Calculated properties

Task: estimate the r²SCAN+D3(BJ)+SOC result for bcc caesium.
Answer: unit cell volume (2 atoms) 239.4 Å³ and volume per atom 119.7 Å³

Q: What does DFT-PBEsol give for A15 trivanadium silicide (space group Pm-3n)?
A: The unit-cell volume is 100.6 Å³ and the number of atoms in the cell is 8.

Task: estimate the PBE+D3 result for Mg4CaO5 (magnesium calcium oxide) (space group Immm).
Answer: unit cell volume (Z = 2) 206.1 Å³

Q: What does r²SCAN+rVV10 give for WSn3S2Se6 (space group P3m1)?
A: The cell volume V (Z = 1) is 290.1 Å³.

Task: estimate the MS2 result for Ge4Si3C (space group P3m1).
Answer: volume of the conventional unit cell 153.2 Å³ and number of formula units Z 1

Q: What does DFT-PBE give for Al4P2AsSb (space group R3m)?
A: The unit cell volume (hexagonal axes, 24 atoms) is 567.4 Å³.

Task: estimate the hybrid DFT (HSE06) result for Y4PbPTe2 (space group Imma).
Answer: unit cell volume 898.0 Å³ and number of atoms in the cell 32

Task: estimate the DFT (r2SCAN) result for Sb3Al2N5 (space group I-4m2).
Answer: cell volume V (20 atoms) 294.7 Å³

Q: What does SevenNet-l3i5+D3(BJ) (machine-learned potential) give for YLu2F3Br6 (space group C2/m)?
A: The volume of the unit cell is 658.6 Å³, the number of formula units Z is 2 and the volume per atom is 27.44 Å³.

Task: estimate the GFN1-xTB (tight binding) result for wurtzite InP (space group P63mc).
Answer: conventional cell volume (4 atoms) 106.8 Å³

Task: estimate the PBE0 result for dysprosium sesquioxide (space group Ia-3).
Answer: conventional cell volume 1190 Å³ and number of formula units Z 16

Task: estimate the DFT-PBE result for rutile titanium(IV) oxide.
Answer: unit-cell volume (6 atoms) 64.00 Å³

Q: What does DFT (r2SCAN) give for intermetallic CaPd4CuGa2 (space group R-3m)?
A: The unit-cell volume (hexagonal axes) is 398.2 Å³, the number of atoms in the cell is 24 and the volume per atom is 16.59 Å³.

Task: estimate the AM05 result for ordered Hf0.5Zr0.5S2 (space group I-4m2).
Answer: unit cell volume 275.8 Å³ and number of atoms in the cell 12

Task: estimate the MACE-MPA-0 (machine-learned potential) result for PdPt5GeSi5 (space group Pm).
Answer: unit-cell volume 176.4 Å³ and number of formula units Z 1

Task: estimate the SevenNet-0 (machine-learned potential) result for zirconium orthogermanate (space group I-4m2).
Answer: volume of the unit cell (12 atoms) 156.2 Å³

Q: What does DFT (r2SCAN) give for intermetallic Rh3Ga (space group Pm-3m)?
A: The unit-cell volume (Z = 1) is 55.12 Å³.

Q: What does r²SCAN+rVV10 give for Ba3AsN (space group Pm-3m)?
A: The volume of the unit cell (Z = 1) is 156.1 Å³.

Task: estimate the DFT (r2SCAN) result for intermetallic Er2Au (space group Pnma).
Answer: volume of the unit cell 301.0 Å³ and number of atoms in the cell 12

Q: What does hybrid DFT (HSE06) give for Ni2Ga2Sn (space group P-3m1)?
A: The volume of the conventional unit cell (5 atoms) is 75.84 Å³.

Q: What does DFT (r2SCAN) give for ordered Cd0.8Mg0.2Te (space group R3m)?
A: The cell volume V (hexagonal axes, 30 atoms) is 1049 Å³.

Q: What does hybrid DFT (HSE06) give for intermetallic Ag2CoAl3 (space group P4/mmm)?
A: The volume of the conventional unit cell (Z = 1) is 88.32 Å³.

Task: estimate the PBEsol+SOC result for intermetallic TiHfZr2 (space group P4/mmm).
Answer: volume of the unit cell 82.57 Å³, number of formula units Z 1 and volume per atom 20.64 Å³

Task: estimate the DFT (r2SCAN) result for rubidium thioarsenate (space group I-43m).
Answer: volume of the unit cell 510.4 Å³ and number of formula units Z 2